DFT results

Formula & Symmetry & Method & Result \\
\hline
As3 Rb2 & Fmmm, no. 69 & r²SCAN & volume of the conventional unit cell 1432 Å³; number of formula units Z 8; volume per atom 35.80 Å³ \\
C1 Cl4 & I$\bar{4}$2m, no. 121 & DFT-LDA & volume of the conventional unit cell 212.0 Å³; number of atoms in the cell 10; volume per atom 21.20 Å³ \\
Au2 Th1 & P6/mmm, no. 191 & SevenNet-0 (machine-learned potential) & volume of the conventional unit cell 68.36 Å³; number of formula units Z 1; volume per atom 22.79 Å³ \\
Al2 Ba1 O6 Sn1 & P4/mmm, no. 123 & revTPSS & volume of the conventional unit cell (10 atoms) 107.4 Å³; volume per atom 10.74 Å³ \\
VSi4C5 & Imm2 & GGA-PBEsol & volume of the conventional unit cell (20 atoms) 212.0 Å³; volume per atom 10.60 Å³ \\
In1 Sr3 Zn1 & Cmcm, no. 63 & GGA-PBEsol & volume of the conventional unit cell (20 atoms) 689.0 Å³ \\
B2 Be1 Ca1 O5 & P2$_{1}$/c, no. 14 & r²SCAN & volume of the conventional unit cell 327.2 Å³; number of atoms in the cell 36 \\
Ga4 Ir5 Ta1 & P4/mmm, no. 123 & r²SCAN & volume of the conventional unit cell (10 atoms) 142.0 Å³ \\
C$_{14}$H$_{14}$N$_{4}$O$_{6}$ & P$\bar{1}$, no. 2 & r2SCAN+rVV10 & volume of the conventional unit cell 325.3 Å³; number of formula units Z 1; volume per atom 8.561 Å³ \\
bcc Cr & - & ADP (force field) & volume of the conventional unit cell (2 atoms) 23.89 Å³ \\
WC-type NbN & P-6m2 & PW91 & volume of the conventional unit cell 22.31 Å³; number of atoms in the cell 2; volume per atom 11.15 Å³ \\
Hg1 O2 Sr1 & R$\bar{3}$m, no. 166 & r²SCAN & volume of the conventional unit cell (hexagonal axes) 242.5 Å³; number of atoms in the cell 12; volume per atom 20.21 Å³ \\
Th2Au3N2 & I4/mmm & r²SCAN & volume of the conventional unit cell 285.0 Å³; number of atoms in the cell 14; volume per atom 20.36 Å³ \\
Sn1 Ti3 & Pmmn, no. 59 & MACE-MPA-0 (machine-learned potential) & volume of the conventional unit cell 143.6 Å³; number of formula units Z 2; volume per atom 17.94 Å³ \\
NbO2 & Fm-3m & HSE & volume of the conventional unit cell 120.8 Å³; number of atoms in the cell 12; volume per atom 10.06 Å³ \\
CrGa4 & Im-3m & r²SCAN & volume of the conventional unit cell (10 atoms) 175.4 Å³ \\
SrNiZnGe2 & I4mm & GGA-PBEsol & volume of the conventional unit cell 185.2 Å³; number of formula units Z 2 \\
Ag3 Bi1 O6 Tl2 & C2/m, no. 12 & vdW-DF-cx & volume of the conventional unit cell (24 atoms) 415.9 Å³ \\
Ca1 Cu4 P2 & R$\bar{3}$m, no. 166 & r2SCAN+SOC & volume of the conventional unit cell (hexagonal axes, 21 atoms) 309.0 Å³ \\
Co2 Fe7 & P$\bar{3}$m1, no. 164 & PET-OMat-S (machine-learned potential) & volume of the conventional unit cell (Z = 1) 103.5 Å³ \\
cubic AgNbO$_{3}$ & - & GGA-PBE & volume of the conventional unit cell 63.52 Å³; number of formula units Z 1 \\
CdSnO2 & P4mm & DFT-LDA & volume of the conventional unit cell 63.04 Å³; number of atoms in the cell 4 \\
Hg1 Sb1 & Pbca, no. 61 & revTPSS & volume of the conventional unit cell (16 atoms) 465.4 Å³ \\
Cu1 F6 Fe1 Rb1 & P1, no. 1 & r2SCAN+rVV10 & volume of the conventional unit cell 270.7 Å³; number of formula units Z 2 \\